{"compound": "orthorhombic CsTb2Ag3Se5", "space_group": "Cmcm, #63", "method": "DFT-HSE06", "remark": "4f levels left out", "computed E_gap [eV]": 2.06}